DFT results

tetragonal Ge2Ho2Mg (P4/mbm, no. 127) by HSE06 (remark: 4f levels left out) → calculated band gap 0.00 eV
CsYSSe (R3m) by r2SCAN → calculated band gap 2.39 eV
monoclinic Mo2S5Se3Sn2 (Cm, no. 8), 2D sheet, 1 layer thick by HISS → calculated band gap 1.13 eV
triclinic Ga2Se3TeZn (P1, no. 1) by WC → calculated band gap 1.10 eV
tetragonal BCu3S4 (I-42m, no. 121) by HSE06 → calculated band gap 0.00 eV
hexagonal Au5Ti (P-62m, no. 189), keeping the ScAu5 lattice by optB88-vdW → calculated band gap 0.00 eV
monoclinic NpRhS3Tl (P21/m, no. 11) by HSE06 → calculated band gap 0.00 eV
rhombohedral BaBiBrCa (R-3m, no. 166) by TASK → calculated band gap 3.10 eV
orthorhombic As6Ba3Cu2MgMn6Te2 (Imm2, no. 44) by HSE06 → calculated band gap 0.18 eV
cubic Cs2NaCmCl6 (Fm-3m, no. 225) by r²SCAN+rVV10 → calculated band gap 4.11 eV
CsZrPS5 (P-1) by HSE06 → calculated band gap 2.72 eV
LaFeGeH (P4/nmm) by HSE06 → calculated band gap 0.29 eV